First-principles data

r2SCAN+rVV10 gives AgSb2 (P-3m1) a PDOS(EF) of silver 4d orbitals per eV per atom of Ag of 0.047, a PDOS(EF) of antimony 5s orbitals per eV per atom of Sb of 0.046 and a PDOS(EF) of antimony 5p orbitals per eV per atom of Sb of 0.42.
r²SCAN predicts that LaRh2Zn4 (P42/mnm) has a PDOS(EF) of lanthanum 5d orbitals per eV per atom of La of 0.49, a PDOS(EF) of lanthanum 4f orbitals per eV per atom of La of 0.063, a PDOS(EF) of rhodium 4d orbitals per eV per atom of Rh of 0.33 and a PDOS(EF) of zinc 3d orbitals per eV per atom of Zn of 0.009.